Calculated properties

Within DFT (r2SCAN), AlS [R3m] is found to have an e-ph coupling parameter for 0.05 doped holes per atom using the r²SCAN functional of 0.60, an ω_log (r2SCAN, 0.05 holes/atom) of 12.7 meV, a r2SCAN superconducting transition temperature from anisotropic theory with 0.05 holes per atom of 3.2 K and a r2SCAN superconducting transition temperature at a doping of 0.05 holes per atom of 3.0 K.
Within DFT (r2SCAN), defect chalcopyrite CdGa2Te4 is found to have an e-ph coupling parameter for 0.05 doped holes per atom using the r²SCAN functional of 0.304, an ω_log (r2SCAN, 0.05 holes/atom) of 7.8 meV, a r2SCAN superconducting transition temperature from anisotropic theory with 0.05 holes per atom of 0.0 K and a r2SCAN superconducting transition temperature at a doping of 0.05 holes per atom of 0.0 K.